hexagonal Lu$_{2}$GaScO$_{6}$ (P$\bar{6}$m2) by MACE-MPA-0 (machine-learned potential) → volume of the conventional unit cell 126.7 Å³, number of atoms in the cell 10
hexagonal NaZn$_{4}$Sb$_{3}$ (P6$_{3}$/mmc) by PBEsol → conventional cell volume (16 atoms) 386.4 Å³